formula & space group & method & result \\
\hline
YAu₂Si₂ & I4/mmm & DFT (PBEsol) & unit cell volume (Z = 2) 179.9 Å³ \\
Zn₆S₂Te₃Se & P1 & HISS & unit cell volume (12 atoms) 291.3 Å³ \\